DFT results

When Sr2MnTe2F2 (P-4m2, No. 115) is calculated with r2SCAN, the energy above the hull (EAH) is 5 meV/atom, the atomization energy per atom is 4.44 eV atom⁻¹, the volumetric mass density is 5.05 g cm⁻³ and the spin-orbit-corrected formation energy per atom is -2.563 eV atom⁻¹.
We ran r2SCAN+rVV10 on Sr2Pd3Bi4 (Fmmm, No. 69) and found that its average Bader volume of Sr is 20.9 Å3, its average Bader volume of Pd is 22.4 Å3 and its average Bader volume of Bi is 32.6 Å3.
We ran r2SCAN on BaLaAgO3 (P21/m, No. 11) and found that its m_e* is 1.20 m_0.
When an oxygen vacancy (V_O) in CuGaOS (P21/c, No. 14) is calculated with r2SCAN with HSE06 band edges, the acceptor ionization energy (0/−) is 1.22 eV and the (0/−) thermodynamic transition level below the conduction band edge is 0.12 eV.
When Ba3Bi4O12 (Im-3m, No. 229) is calculated with r2SCAN, the absorptive part of the interband relative permittivity at 0.5 eV is 18, the absorptive part of the interband relative permittivity at 0.75 eV is 5.7, the absorptive part of the interband relative permittivity at 1 eV is 2.6, the absorptive part of the interband relative permittivity at 1.25 eV is 1.2, the absorptive part of the interband relative permittivity at 1.5 eV is 0.65 and the absorptive part of the interband relative permittivity at 2 eV is 1.3.
When Ti6InBi (Amm2, No. 38) is calculated with r2SCAN, the K_0 is 96 GPa.
When the (201) facet of antimony telluroiodide (SbTeI) (Pnma, No. 62) is calculated with r2SCAN+D4, the surface energy γ is 0.18 J m-2.
When NaTa(AsO4)2 (C2/m, No. 12) is calculated with r2SCAN, the Bader partial charge averaged over Na sites is 0.91 e, the Bader partial charge averaged over Ta sites is 3.12 e, the Bader partial charge averaged over As sites is 2.86 e and the Bader partial charge averaged over O sites is -1.22 e.
When BiAu5S4 (P-1, No. 2) is calculated with r2SCAN, the electron DOS effective mass is 0.67 m_0, the effective density of states in the conduction band at 300 K is 1.4e+19 per cm³, the splitting between the lowest and second-lowest conduction bands is 0.33 eV, the m_h is 0.72 m_0, the effective hole mass for density of states calculations is 0.82 m_0 and the effective DOS N_v (T = 300 K) is 1.9e+19 per cm³.
When the (0001) surface of LaRuInH2 (P63/mmc) is calculated with r2SCAN, the surface energy γ is 0.98 J m-2.
When Ti3SbTe3 (P63/m, No. 176) is calculated with r2SCAN+rVV10, the Bader partial charge averaged over Ti sites is 1.36 e, the Bader partial charge averaged over Sb sites is -1.22 e and the Bader partial charge averaged over Te sites is -0.95 e.
We ran HSE06 on MgVF6 (C2, No. 5) and found that its maximum absolute local magnetic moment on V (atomic-sphere integration) is 0.78 μB.
When C7H7NO5 (P21/c) is calculated with HSE06, the calculated minimum direct band gap is 4.89 eV and the calculated electronic band gap E_g with SOC included is 4.78 eV.
We ran r2SCAN+rVV10 on osmium disilicide (OsSi2) (Cmce, No. 64) and found that its magnetic moment per atom is 0.00 μB/atom.
When InBi4Se7 (P-3m1, No. 164) is calculated with HSE06, the density of states N(E) averaged over approximately E_F ± 0.4 eV is 0.233 states/eV per atom.
When EuCd(OH)2Cl2 (P3m1) is calculated with r2SCAN, the charge-current spin polarization P_j is -67 %.
We ran PBEsol on ZnIn4P4S (R3m, No. 160) and found that its K_0 is 67 GPa.
When the (10-2) surface of Sr3W2O9 (C2/c) (ending in O over O and O) is calculated with r2SCAN, the filled surface-state position with respect to the VB maximum is 0.17 eV and the mean tensile surface stress (τ_11 + τ_22)/2 is 0.3 N/m.
When the crystalline TaZrC2/Al2O3 interface, interfacial oxygen 7 nm⁻² is calculated with r2SCAN (remark: a learned potential made the glass), the vacuum work function of the separated metal slab is 4.668 eV.
We ran r2SCAN+rVV10 on P63/m LaBr3(10-10) on R-3m YOF(01-12) and found that its work of separation is 0.166 J m-2, its shortest interatomic distance across the interface is 2.93 Å and its interface dipole is -0.194 eV.
When CsKTl2Br4 (P2/m, No. 10) is calculated with r2SCAN+rVV10, the Tl–Br nearest-neighbor distance is 3.28 Å, the K–Br nearest-neighbor distance is 3.36 Å and the Cs–Br nearest-neighbor distance is 3.48 Å.
We ran r2SCAN+U on RbK2PuI8 (P-1, No. 2) and found that its mean atomic volume is 43.9 Å³/atom.
When BiRhSe (P213, No. 198) is calculated with r2SCAN, the zz component of the Bi electric-field-gradient tensor in its principal axis system is 92.9 ×10²¹ V/m², the asymmetry parameter η of the Bi EFG tensor is 0.00, the abs(C_Q) for Bi is 948 MHz, the highest NQR transition frequency for Bi is 158 MHz, the zz component of the Rh electric-field-gradient tensor in its principal axis system is -2.70 ×10²¹ V/m² and the asymmetry parameter η of the Rh EFG tensor is 0.00.
When carbon incorporated on the oxygen sublattice (C_O) in Na2Ta4O11 (R-3c, No. 167) (Wyckoff 18e, x = 0.75, y = 0, z = 0.25) is calculated with r2SCAN with HSE06 band edges, the no. of unpaired electrons for defect charge +4 is 0.00, the no. of unpaired electrons for defect charge +2 is 0.00, the no. of unpaired electrons for defect charge +1 is 1, the no. of unpaired electrons for defect charge 0 is 0.00 and the no. of unpaired electrons for defect charge -2 is 0.00.